DFT results

1. SrMg2N2 in P-3m1: the RPA on formation and cohesion (on r²SCAN's orbitals) cohesive energy by the RPA 3.63 eV per atom, formation energy by the RPA -0.87 eV per atom
2. Al1 F6 Li1 Mg1 in P321: the RPA on formation and cohesion (on r²SCAN's orbitals) cohesive energy by the RPA 4.86 eV per atom, formation energy by the RPA -3.71 eV per atom
3. Zr3Si2 in P4/mbm: the RPA on formation and cohesion (on r²SCAN's orbitals) cohesive energy by the RPA 6.24 eV per atom
4. fluorite CaF2: the RPA on formation and cohesion (on r²SCAN's orbitals) cohesive energy by the RPA 5.19 eV per atom, formation energy by the RPA -4.19 eV per atom; vs observed: cohesive energy 374 kcal/mol, formation enthalpy -1220 kJ/mol (298 K)